[r2SCAN] orthorhombic Co2Ge (Pnma) (remark: without LO-TO splitting): highest zone-center phonon frequency = 317 cm-1
[r2SCAN] tetragonal SrPd4Sn2 (I4/mcm): plasma frequency = 4.18 eV, rms Fermi velocity = 5.98 ×10⁵ m/s, resistivity times mean free path = 17.6 ×10⁻¹⁶ Ω m², lowest plasma frequency = 3.79 eV, highest plasma frequency = 4.86 eV, resistivity times mean free path along best axis = 13.1 ×10⁻¹⁶ Ω m²
[r2SCAN] rhombohedral Fe3Al13(12-32) surface (R3c), spin polarisation off: surface energy = 1.5 J/m2
[r2SCAN] hexagonal Zr2CuAl3 (P63/mmc): site moments (Zr) = 0.43 μB
[r2SCAN] rhombohedral ScTlTe2 (R-3m): volume = 32 Å³/atom
[PET-OMAD-S (machine-learned potential)] monoclinic Y6AlGaSe4 (C2/m), +1% equibiaxial strain in (001): lowest optical phonon at the zone centre (negative if imaginary) = 57.12 cm⁻¹
[HSE06] wurtzite AlN (P63mc), S on N's site next to Zn on Al's site: binding energy (positive if they attract) (Fermi level at the valence band's top) = 0.32 eV, binding energy (positive if they attract) (Fermi level at mid-gap) = 1.02 eV, binding energy (positive if they attract) (Fermi level at the conduction band's bottom) = 0.71 eV, binding energy (positive if they attract) (between neutral defects) = 5.41 eV
[r2SCAN] orthorhombic ScTi2 (Cmcm): field gradient Vzz (Sc) = -1.33 ×10²¹ V/m², field gradient's asymmetry (Sc) = 0.67, quadrupole coupling size (Sc) = 7.10 MHz, highest NQR line (Sc) = 1.45 MHz
[r²SCAN shifted to the HSE06 gap] monoclinic Sc4SeS5 (C2/m): calculated onset above band gap = 1.59 eV, onset of direct absorption at 10 per μm = 3.11 eV, direct absorption at 589 nm = 0.37 per μm, efficiency of an ideal solar cell 0.5 μm thick by direct absorption = 13.3 %
[r2SCAN] tetragonal Ti4GaGe7 (I-4m2): mean interband ε2 from 800 to 2500 nm = 36
[r2SCAN] Mg3Ag13 (P4mm): mean Bader charge (Mg) = 1.57 e, mean Bader charge (Ag) = -0.36 e
[r²SCAN+U] tetragonal MnRhSnO6 (P42nm): other spins edge below the valence band top = 0.30 eV, other spins edge above the conduction band bottom = 1.00 eV
[HSE06] orthorhombic Ca2Ge, Na_Ca, on the 4c site with fractional coordinates (0.02, 0.25, 0.18): transition level above valence band (0/-1) = 0.00 eV, transition level below conduction band (0/-1) = 0.74 eV
[r²SCAN + SOC] orthorhombic LaAgO3 (Pbcm), holes (remark: The undoped crystal's own electrons and holes change the coefficient by 10 μV/K or more up to 10¹⁸ per cm³ at 900 K, and the second set's often at heavier doping and lower temperature too. Those values hang on the gap, and on giving electrons and holes the same relaxation time. r2SCAN usually makes a gap too narrow): Seebeck coefficient at 600 K (doping 1e+18 per cm³) = 764 μV/K, Seebeck coefficient at 600 K (doping 1e+19 per cm³) = 565 μV/K, Seebeck coefficient at 600 K (doping 1e+20 per cm³) = 368 μV/K, Seebeck coefficient at 600 K (doping 1e+21 per cm³) = 177 μV/K
[r²SCAN+rVV10] C8H3F2NO (P212121): energy above hull = 391 meV/atom, cohesive energy = 5.47 eV/atom, density = 1.75 g/cm³
[r2SCAN] hexagonal W2Fe3Si (P63/mmc): volume = 13 Å³/atom